With HSE06 with spin-orbit coupling where it matters, at 300 K, we obtain for Tl2Hg3Te4 (C2/c, No. 15) a HSE06 density-of-states hole mass m_dh of 0.43 m_0.